First-principles data

At the LAK level, In2O (space group Pn-3m, no. 224) shows a conventional cell volume (Z = 2) of 133.5 Å³.

At the PET-OMat-S (machine-learned potential) level, YSc6N7 (space group R-3m) shows a conventional cell volume (hexagonal axes, 42 atoms) of 502.9 Å³ and a volume per atom of 11.97 Å³.